Calculated properties

Ti4InN2S (space group P-6m2); HSEsol; cell volume V: 101.9 Å³; number of atoms in the cell: 8; volume per atom: 12.74 Å³
YInAl2N4 (space group Cm); PET-OMat-S (machine-learned potential); cell volume V (16 atoms): 183.7 Å³; volume per atom: 11.48 Å³
Mg31Ru32TlP32 (space group Cm); PBEsol; cell volume V (192 atoms): 2788 Å³
ordered Sc0.75In0.25N (space group R-3m); PBEsol; cell volume V (hexagonal axes): 276.9 Å³; number of atoms in the cell: 24; volume per atom: 11.54 Å³
ordered Cd0.5Hg0.5Se0.25Te0.75 (space group Cm); Stillinger-Weber (force field); cell volume V (16 atoms): 517.5 Å³
Hf3TaS2Se6 (space group P2/m); rVV10; cell volume V: 290.1 Å³; number of formula units Z: 1; volume per atom: 24.17 Å³
CuAu5Tl3As4P2 (space group P2_1/m); r2SCAN; cell volume V: 691.5 Å³; number of atoms in the cell: 30
Ba3Pd3Ga2SiGe6 (space group Fmm2); PBEsol; cell volume V: 1265 Å³; number of formula units Z: 4
Nb2Co2GaSb (space group I-42d); r2SCAN; cell volume V (Z = 4): 391.9 Å³
Mg2(SO4)S (space group P-1); r²SCAN+rVV10; cell volume V (Z = 10): 1067 Å³
ordered Zr0.5Ti0.5C (space group P4/mmm); LDA; cell volume V (4 atoms): 44.59 Å³; volume per atom: 11.15 Å³
SiGe (space group Imm2); GFN1-xTB (tight binding); cell volume V: 194.3 Å³; number of atoms in the cell: 8
Be8SnSi8Sb15 (space group C2); PBEsol; cell volume V (Z = 2): 1542 Å³; volume per atom: 24.10 Å³
PtSn (space group Pnma); r2SCAN; cell volume V (Z = 4): 156.6 Å³; volume per atom: 19.58 Å³
Li2Hg3 (space group P4/mbm); r2SCAN; cell volume V (Z = 2): 197.3 Å³; volume per atom: 19.73 Å³
Zr2PtNiSi4 (space group Cmc2_1); r2SCAN; cell volume V: 504.9 Å³; number of formula units Z: 4
LiGaF4 (space group P2/c); r2SCAN; cell volume V: 123.7 Å³; number of atoms in the cell: 12; volume per atom: 10.31 Å³
BaEuIr2Ge6 (space group Amm2); MACE-MPA-0 (machine-learned potential); cell volume V: 422.4 Å³; number of atoms in the cell: 20
Al4NPAs2 (space group Pmm2); PBE+D3(BJ); cell volume V: 159.6 Å³; number of atoms in the cell: 8; volume per atom: 19.94 Å³
Ge3Si6C (space group Imm2); r2SCAN; cell volume V (Z = 2): 373.4 Å³; volume per atom: 18.67 Å³
Ga6AsN5 (space group P31m); PBE; cell volume V: 159.9 Å³; number of formula units Z: 1; volume per atom: 13.33 Å³
LaCoSb2 (space group P4/nmm); r2SCAN; cell volume V: 198.3 Å³; number of formula units Z: 2; volume per atom: 24.79 Å³
Co4Al3Si (space group P4/mmm); r2SCAN; cell volume V: 88.72 Å³; number of formula units Z: 1
Lu5TaN6 (space group C2/m); r2SCAN; cell volume V: 301.4 Å³; number of atoms in the cell: 24